{"formula": "H2O4TbTm", "sg": "Pm, monoclinic", "xc": "DFT-r2SCAN", "remark": "4f levels left out", "E_hull [meV per atom]": 3, "theoretical density [g/cm^3]": 7.58}
{"formula": "K2ZrI4Cl2", "sg": "C2/m", "xc": "r2SCAN+rVV10", "E_hull [meV per atom]": 17, "energy of cohesion [eV atom⁻¹]": 3.48, "theoretical density [g/cm^3]": 3.83, "formation energy with SOC [eV atom⁻¹]": -1.660}
{"formula": "luneburgite Mg3[BPO4(OH)3]2·6H2O", "xc": "r2SCAN+rVV10", "E_hull [meV per atom]": 0.0, "energy of cohesion [eV atom⁻¹]": 4.56, "theoretical density [g/cm^3]": 2.27, "experimental value": "density 2.204 g/cm³ (lüneburgite, triclinic, calculated from X-ray cell)"}
{"formula": "C2H3AgN3O4Re", "sg": "P-1, triclinic", "xc": "r2SCAN+rVV10", "E_hull [meV per atom]": 184, "energy of cohesion [eV atom⁻¹]": 4.87, "theoretical density [g/cm^3]": 4.33, "formation energy with SOC [eV atom⁻¹]": -0.626}